Simulation summary

compound, symmetry, theory, convex hull distance ΔE_hull [meV/atom], cohesive energy E_c [eV atom⁻¹], total DOS at the Fermi energy [per eV per atom], unrenormalised electronic heat capacity coefficient [mJ/(mol K²)], density ρ [g/cm^3], formation energy per atom including spin-orbit coupling [eV atom⁻¹]
Ba2PdPt3Zn4, P-4m2, r²SCAN, 19, 3.80, 0.26, 6.2, 9.86, -0.659